DFT results

## CsAu2As [Cmcm]
r²SCAN+rVV10 results
CBM effective mass: 0.21 m0

## Ca3AsBrCl2 [P4/mmm]
PET-OMAD-S (machine-learned potential) results
ΔEf: -1.99 eV per atom

## Zr2Mn3Ge [#194]
DFT-r2SCAN results
volume: 16.8 Å^3/atom

## cubic double perovskite barium magnesium tungstate, barium vacancy
r²SCAN with HSE06 band edges results
remark: further charges may be stable
(2+/1-) level relative to the valence band maximum: 0.71 eV
(2+/1-) level's depth below the conduction band minimum: 3.60 eV
(1-/2-) level relative to the valence band maximum: 1.07 eV
(1-/2-) level's depth below the conduction band minimum: 3.25 eV